compound, symmetry, case, method, AMSET-predicted Seebeck coefficient α at room temperature for 10¹⁹ cm⁻³ electron doping [μV/K], n-type PF_max at room temperature calculated with AMSET [μW/(cm K²)], "peak n-type thermoelectric power factor S²σ at room temperature along the most favorable axis, from AMSET [μW/(cm K²)]", AMSET n-type PF_best/PF_worst at room temperature and the optimal doping for the best axis, "zT_max (n-type, 300 K, assumed κ_lat)"
MgSb2, "I4_122, No. 98", "temperature: 300, bands: hse06, carriers: electrons, doping: 19", "AMSET without the carriers' screening of phonons (r2SCAN's bands fitted to HSE06's, with spin-orbit coupling)", -274, 37.3, 44.1, 1.9, 0.75